First-principles data

Cd4SSe2Te (space group Amm2) was studied in BEEF-vdW, where its volume of the conventional unit cell equals 498.3 Å³, its number of atoms in the cell equals 16 and its volume per atom equals 31.14 Å³.
HfZr₄ (space group I4/m, tetragonal) was studied in r²SCAN+SOC, where its volume of the conventional unit cell equals 231.4 Å³, its number of formula units Z equals 2 and its volume per atom equals 23.14 Å³.
GaAl₃As₃Sb (space group P3m1, trigonal) was studied in GFN1-xTB (tight binding), where its volume of the conventional unit cell equals 185.5 Å³ and its number of formula units Z equals 1.
CsGdCdTe₃ (space group Cmcm, orthorhombic) was studied in r²SCAN+rVV10, where its volume of the conventional unit cell equals 895.2 Å³ and its number of formula units Z equals 4.
EuMg₅ (space group C2/m, monoclinic) was studied in PBEsol, where its volume of the conventional unit cell (Z = 2) equals 300.6 Å³.
ScNbC₂ (space group R3̄m, rhombohedral) was studied in r²SCAN, where its volume of the conventional unit cell (hexagonal axes, 12 atoms) equals 141.3 Å³.
SnSi5 (space group I-4m2) was studied in PBE, where its volume of the conventional unit cell equals 272.3 Å³, its number of formula units Z equals 2 and its volume per atom equals 22.69 Å³.
Within vdW-DF3-opt2, Ti₂CuAl₈ (space group P4/mmm, tetragonal) is found to have a volume of the conventional unit cell of 172.0 Å³ and a number of atoms in the cell of 11.
VFe₂Al (space group P4/mmm, tetragonal) was studied in WC, where its volume of the conventional unit cell equals 45.78 Å³ and its number of formula units Z equals 1.
USc2Hf2Pt5 (space group Cmcm) was studied in r²SCAN, where its volume of the conventional unit cell (40 atoms) equals 776.8 Å³.
ordered BaTa₀.₅Nb₀.₅O₃ (space group Fm3̄m, cubic) was studied in rMS-RPBEl, where its volume of the conventional unit cell equals 558.9 Å³ and its number of atoms in the cell equals 40.
MnFe₃Co₃ (space group Fmm2, orthorhombic) was studied in MEAM (force field), where its volume of the conventional unit cell equals 322.0 Å³, its number of formula units Z equals 4 and its volume per atom equals 11.50 Å³.
Within PBEsol, ScGaN2 (space group P3m1) is found to have a volume of the conventional unit cell of 51.82 Å³ and a number of formula units Z of 1.
Ba2ZrTiO6 (space group Pmm2) was studied in PET-OMat-S+D3(BJ) (machine-learned potential), where its volume of the conventional unit cell (10 atoms) equals 140.7 Å³.
Within PBEsol, Ga3Al4P6As (space group R3m) is found to have a volume of the conventional unit cell (hexagonal axes) of 867.8 Å³ and a number of formula units Z of 3.
Within PBEsol, CdZnIn4O8 (space group F-43m) is found to have a volume of the conventional unit cell of 741.2 Å³, a number of formula units Z of 4 and a volume per atom of 13.24 Å³.
RuNiGe₄ (space group R3̄m, rhombohedral) was studied in PBEsol, where its volume of the conventional unit cell (hexagonal axes) equals 286.2 Å³, its number of formula units Z equals 3 and its volume per atom equals 15.90 Å³.
Within r²SCAN, Ga₃Al₅N₇As (space group P3m1, trigonal) is found to have a volume of the conventional unit cell of 198.5 Å³ and a number of atoms in the cell of 16.
Ac₄O₃I₄ (space group Pmm2, orthorhombic) was studied in rev-vdW-DF2, where its volume of the conventional unit cell equals 329.0 Å³ and its number of atoms in the cell equals 11.
Pt₂Zn₂Sn (space group P3̄m1, trigonal) was studied in SevenNet-0 (machine-learned potential), where its volume of the conventional unit cell (5 atoms) equals 91.90 Å³ and its volume per atom equals 18.38 Å³.
Ag₂BeSiS₄ (space group I4̄, tetragonal) was studied in r²SCANh, where its volume of the conventional unit cell (16 atoms) equals 305.6 Å³.
Within HSE06, Sc₄FeCo (space group I422, tetragonal) is found to have a volume of the conventional unit cell (12 atoms) of 221.9 Å³.
Li₃AlAs₂ (space group Ibam, orthorhombic) was studied in r²SCAN, where its volume of the conventional unit cell equals 427.9 Å³, its number of formula units Z equals 4 and its volume per atom equals 17.83 Å³.
Within AM05, TaHfCN (space group P4/mmm) is found to have a volume of the conventional unit cell of 44.44 Å³ and a number of atoms in the cell of 4.
Within r²SCAN, ZrTa (space group P-3m1) is found to have a volume of the conventional unit cell (Z = 2) of 82.07 Å³ and a volume per atom of 20.52 Å³.
sinoite (Si₂N₂O) was studied in PBEsol, where its volume of the conventional unit cell (Z = 4) equals 239.5 Å³.
Cu₄Al (space group P2₁3, cubic) was studied in r²SCAN, where its volume of the conventional unit cell equals 243.8 Å³ and its number of formula units Z equals 4.
SrCaOsH₆ (space group F4̄3m, cubic) was studied in MACE-MPA-0+D3(BJ) (machine-learned potential), where its volume of the conventional unit cell equals 402.5 Å³ and its number of atoms in the cell equals 36.
Within MEAM (force field), FeCoNi (space group P3m1, trigonal) is found to have a volume of the conventional unit cell (3 atoms) of 33.89 Å³ and a volume per atom of 11.30 Å³.
Within MACE-MPA-0 (machine-learned potential), Pb₃ZnS₃Se (space group P3m1, trigonal) is found to have a volume of the conventional unit cell of 253.9 Å³, a number of formula units Z of 1 and a volume per atom of 31.73 Å³.
Within r²SCAN+rVV10, V₃Te₂Se (space group C2/m, monoclinic) is found to have a volume of the conventional unit cell of 505.9 Å³ and a number of atoms in the cell of 24.
Ga₃BP₂Sb₂ (space group Cm, monoclinic) was studied in SevenNet-l3i5 (machine-learned potential), where its volume of the conventional unit cell (Z = 2) equals 352.6 Å³.